Y<sub>5</sub>Pd<sub>2</sub>Te (I4/mcm, #140) by r²SCAN → Drude plasma frequency 2.05 eV, RMS Fermi velocity 2.34 ×10⁵ m/s, bulk resistivity × electron mean free path 29.4 ×10⁻¹⁶ Ω m², ω<sub>p</sub>,min 1.98 eV, largest intraband plasma frequency 2.08 eV, ρ<sub>0λ</sub> along the best axis 27.9 ×10⁻¹⁶ Ω m²